Calculated properties

Pt1 S3 Se1 Sn1 [P3m1]
functional: vdW-DF-C09
unit cell volume (Z = 1): 127.0 Å³

Mg1 Te1 [R3m]
functional: r2SCAN
unit cell volume (hexagonal axes, 18 atoms): 608.5 Å³

Ca1 Lu3 Pd4 [Im3̄m]
functional: PBEsol
unit cell volume (16 atoms): 314.7 Å³
volume per atom: 19.67 Å³

SrPdAl6 [P4/mmm]
functional: r2SCAN
unit cell volume: 159.8 Å³
number of formula units Z: 1

Al1 As5 In6 N2 [Cm]
functional: r2SCAN
unit cell volume: 653.0 Å³
number of formula units Z: 2

O4 Pt1 Zn2 [Cmmm]
functional: OFR2
unit cell volume: 159.6 Å³
number of formula units Z: 2

S4 Sn1 Ti1 [P3m1]
functional: PET-OMAD-S+D3(BJ) (machine-learned potential)
unit cell volume: 116.0 Å³
number of atoms in the cell: 6

WMoAl10 [P312]
functional: HSE06
unit cell volume: 181.9 Å³
number of formula units Z: 1
volume per atom: 15.16 Å³

Sn1 Te1 Zr1 [P4/nmm]
functional: PBE+D3(BJ)
unit cell volume: 142.4 Å³
number of formula units Z: 2

C4 Ti3 V1 [R3̄m]
functional: r2SCAN
unit cell volume (hexagonal axes, 24 atoms): 235.0 Å³

Eu2Ir5P2 [R-3m]
functional: r2SCAN
unit cell volume (hexagonal axes): 919.1 Å³
number of atoms in the cell: 54

Mg3Ir [P63/mmc]
functional: r2SCAN
unit cell volume: 147.2 Å³
number of formula units Z: 2

Ge1 Mg1 Na2 S4 [Pc]
functional: r²SCAN+rVV10
unit cell volume (16 atoms): 347.0 Å³
volume per atom: 21.69 Å³

Cd3 S3 Se1 Zn1 [P3m1]
functional: MACE-MPA-0 (machine-learned potential)
unit cell volume: 204.8 Å³
number of formula units Z: 1
volume per atom: 25.60 Å³

In2 Mg3 Pt2 [R3̄m]
functional: PBEsol
unit cell volume (hexagonal axes, 21 atoms): 397.6 Å³
volume per atom: 18.93 Å³

Ba3 Sn2 Sr3 Te8 [Pm]
functional: r2SCAN
unit cell volume: 634.6 Å³
number of formula units Z: 1
volume per atom: 39.66 Å³